Computed values

La6Pt3Ag (space group P21/m) / r²SCAN / EFG Vzz (Ag): -4.89 ×10²¹ V/m² / Ag quadrupolar asymmetry parameter ηQ: 0.45
titanium molybdenum telluride TiMoTe4 (space group P-6m2) / rVV10 / V/N: 27.4 A^3/atom